First-principles data

formula  method  interfacial distance [Å]
YAlO3(100) (orthorhombic perovskite structure) covered by Ta(110)  r²SCAN+rVV10  1.89
Re(0001) on TaSi2(11−21) (C40 structure)  r²SCAN+rVV10  1.93
MgF2(110) (rutile structure) covered by Ag(001)  r²SCAN+rVV10  2.21
GeO2(100) (rutile structure) covered by Cu3Au(111)  r²SCAN+rVV10  2.23